{"formula": "amorphous Ta74Ti26 oxide", "xc": "r2SCAN+rVV10", "remark": "a learned potential made the glass; this method failed its lab check; its conductivities tend to be low", "Allen-Feldman thermal conductivity (100 K) [W/(m K)]": 0.380, "Allen-Feldman thermal conductivity (150 K) [W/(m K)]": 0.521, "Allen-Feldman thermal conductivity (200 K) [W/(m K)]": 0.624, "Allen-Feldman thermal conductivity (250 K) [W/(m K)]": 0.699, "Allen-Feldman thermal conductivity (400 K) [W/(m K)]": 0.830, "Allen-Feldman thermal conductivity (500 K) [W/(m K)]": 0.873}
{"formula": "melt-quenched amorphous 47.1Y2O3·52.9HfO2", "xc": "r2SCAN+rVV10", "remark": "a learned potential made the glass; this method failed its lab check; its conductivities tend to be low", "Allen-Feldman thermal conductivity (600 K) [W/(m K)]": 0.990}
{"formula": "melt-quenched amorphous 40.3In2O3·28.8ZnO·27.3MgO·3.6Ga2O3", "xc": "r2SCAN+rVV10", "remark": "a learned potential made the glass; this method failed its lab check; its conductivities tend to be low", "Allen-Feldman thermal conductivity (100 K) [W/(m K)]": 0.430, "Allen-Feldman thermal conductivity (150 K) [W/(m K)]": 0.573, "Allen-Feldman thermal conductivity (200 K) [W/(m K)]": 0.672, "Allen-Feldman thermal conductivity (250 K) [W/(m K)]": 0.741, "Allen-Feldman thermal conductivity (400 K) [W/(m K)]": 0.843, "Allen-Feldman thermal conductivity (500 K) [W/(m K)]": 0.873}
{"formula": "melt-quenched amorphous Ag7Ge26Te22Se45", "xc": "r2SCAN+rVV10", "remark": "a learned potential made the glass; this method failed its lab check; its conductivities tend to be low", "Allen-Feldman thermal conductivity (600 K) [W/(m K)]": 0.149}
{"formula": "melt-quenched amorphous (In2O3)0.653(ZnO)0.182(ZrO2)0.165", "xc": "r2SCAN+rVV10", "remark": "a learned potential made the glass; this method failed its lab check; its conductivities tend to be low", "Allen-Feldman thermal conductivity (600 K) [W/(m K)]": 0.921}
{"formula": "melt-quenched amorphous 57ZnO·18.3HfO2·17.2SnO2·7.5In2O3", "xc": "r2SCAN+rVV10", "remark": "a learned potential made the glass; this method failed its lab check; its conductivities tend to be low", "Allen-Feldman thermal conductivity (100 K) [W/(m K)]": 0.455, "Allen-Feldman thermal conductivity (150 K) [W/(m K)]": 0.601, "Allen-Feldman thermal conductivity (200 K) [W/(m K)]": 0.703, "Allen-Feldman thermal conductivity (250 K) [W/(m K)]": 0.773, "Allen-Feldman thermal conductivity (400 K) [W/(m K)]": 0.881, "Allen-Feldman thermal conductivity (500 K) [W/(m K)]": 0.913}
{"formula": "amorphous Al60Hf28Si12 oxynitride with 30% N", "xc": "r2SCAN+rVV10", "remark": "a learned potential made the glass; this method failed its lab check; its conductivities tend to be low", "Allen-Feldman thermal conductivity (100 K) [W/(m K)]": 0.370, "Allen-Feldman thermal conductivity (150 K) [W/(m K)]": 0.570, "Allen-Feldman thermal conductivity (200 K) [W/(m K)]": 0.729, "Allen-Feldman thermal conductivity (250 K) [W/(m K)]": 0.850, "Allen-Feldman thermal conductivity (400 K) [W/(m K)]": 1.06, "Allen-Feldman thermal conductivity (500 K) [W/(m K)]": 1.13}
{"formula": "amorphous C86B8H6 at 3.199 g/cm³", "xc": "r2SCAN+rVV10", "remark": "a learned potential made the glass; the glass is under strong stress; this method failed its lab check; its conductivities tend to be low", "Allen-Feldman thermal conductivity (600 K) [W/(m K)]": 3.70}